Simulation summary

We ran GGA-PBEsol on Cd2 La1 Pt1 [Cmcm, orthorhombic] and found that its conventional cell volume (Z = 4) is 360.7 Å³ and its volume per atom is 22.54 Å³.
We ran r²SCAN+D3(BJ) on diindium trioxide [Pbcn, orthorhombic] and found that its volume of the unit cell is 244.9 Å³ and its number of atoms in the cell is 20.
When Ag1 Al1 [P3m1, trigonal] is calculated with optB86b-vdW, the unit cell volume is 66.72 Å³, the number of atoms in the cell is 4 and the volume per atom is 16.68 Å³.
When Au1 Cu1 Hg1 I4 [P222, orthorhombic] is calculated with MACE-MPA-0 (machine-learned potential), the unit cell volume is 263.1 Å³, the number of formula units Z is 1 and the volume per atom is 37.59 Å³.
We ran LDA on Ge2 In1 Sb1 Te5 [R3m, rhombohedral] and found that its unit cell volume (hexagonal axes) is 772.1 Å³ and its number of atoms in the cell is 27.
When cubic CaZrO3 [Pm-3m] is calculated with GGA-PBEsol, the unit cell volume is 68.85 Å³, the number of atoms in the cell is 5 and the volume per atom is 13.77 Å³.
We ran PBE+D3(BJ) on F4 Ge1 Mo1 P2 [Amm2, orthorhombic] (remark: doubtful) and found that its cell volume V (16 atoms) is 315.4 Å³ and its volume per atom is 19.71 Å³.
We ran r²SCAN+D3(BJ) on Rb3KH4 [Pm-3m] and found that its cell volume is 202.6 Å³ and its number of formula units Z is 1.
When Ba1 Na1 O6 Sc1 W1 [F4̄3m, cubic] is calculated with MS1, the unit cell volume is 530.9 Å³ and the number of formula units Z is 4.
We ran r²SCAN on As3 Ga3 In1 P1 [Pmm2, orthorhombic] and found that its unit cell volume is 187.6 Å³, its number of formula units Z is 1 and its volume per atom is 23.45 Å³.
When Al1 Co3 Fe2 [P3̄m1, trigonal] is calculated with r²SCAN, the volume of the conventional unit cell (Z = 1) is 68.40 Å³.
When Al1 Cu1 Pd2 [Fm3̄m, cubic] is calculated with GGA-PBEsol, the unit cell volume is 214.6 Å³ and the number of atoms in the cell is 16.
We ran SevenNet-l3i5 (machine-learned potential) on MoWAl6 [P4/mmm] and found that its unit cell volume is 121.2 Å³ and its number of formula units Z is 1.
When HgPo [Fm-3m] is calculated with r²SCAN, the cell volume is 244.4 Å³ and the number of formula units Z is 4.
We ran r²SCAN on Ti2Ta2Ir [I4/mmm] and found that its unit-cell volume (10 atoms) is 163.7 Å³ and its volume per atom is 16.37 Å³.
When S2 Se1 Sn3 [P2/m, monoclinic] is calculated with PET-OMat-S (machine-learned potential), the unit cell volume is 310.9 Å³ and the number of formula units Z is 2.
When Al2 Re1 [P6₃/mmc, hexagonal] is calculated with PET-OMat-S (machine-learned potential), the unit cell volume (6 atoms) is 99.36 Å³.
When Ag2 Ga2 Ge1 O6 [C2/m, monoclinic] is calculated with B3LYP, the cell volume V is 289.2 Å³ and the number of atoms in the cell is 22.
When Mo2 Se5 Te3 Ti2 [P3m1, trigonal] is calculated with r²SCAN+rVV10, the volume of the unit cell (12 atoms) is 280.5 Å³.
We ran r²SCAN+rVV10 on Al12 Ga2 Mo1 Sb16 Zn1 [I4̄2m, tetragonal] and found that its unit-cell volume (64 atoms) is 1862 Å³ and its volume per atom is 29.09 Å³.
When Co2SiO4 [Pnma] is calculated with MS2, the cell volume V is 293.4 Å³ and the number of formula units Z is 4.
When Al6 Au1 Zn2 [P6̄2m, hexagonal] is calculated with GGA-PBEsol, the cell volume V is 147.3 Å³ and the number of formula units Z is 1.
We ran GGA-PBE on Cs2 Mg1 S4 Si1 [C2, monoclinic] and found that its volume of the conventional unit cell (Z = 2) is 530.7 Å³.
When Hf7 O16 Sn1 [P1, triclinic] is calculated with r²SCAN, the unit cell volume (Z = 1) is 278.4 Å³.
When Co1 Mn1 Ni6 Pt1 [Cm, monoclinic] is calculated with PET-OMat-S (machine-learned potential), the volume of the unit cell is 209.1 Å³ and the number of formula units Z is 2.
We ran r²SCAN on S4 Si7 [I4̄2m, tetragonal] and found that its volume of the conventional unit cell (Z = 2) is 510.6 Å³ and its volume per atom is 23.21 Å³.
We ran r²SCAN on BaMgPdGa [R3m] and found that its volume of the unit cell (hexagonal axes, 12 atoms) is 320.6 Å³.
We ran r²SCAN on Ni7 Pd1 [Fm3̄m, cubic] and found that its unit-cell volume (Z = 4) is 357.8 Å³ and its volume per atom is 11.18 Å³.
When Co4 Ni1 Pt1 [P6/mmm, hexagonal] is calculated with EAM (force field), the cell volume (Z = 1) is 68.82 Å³.
We ran WC on Br3 In1 K1 [R3, rhombohedral] and found that its unit cell volume (hexagonal axes, Z = 6) is 1065 Å³ and its volume per atom is 35.51 Å³.
When CsIn4I5 [R-3m] is calculated with WC, the unit-cell volume (hexagonal axes, Z = 3) is 1252 Å³.
We ran r²SCAN+rVV10 on Ba2 Bi1 Br1 [R3̄m, rhombohedral] and found that its unit cell volume (hexagonal axes, Z = 3) is 507.7 Å³.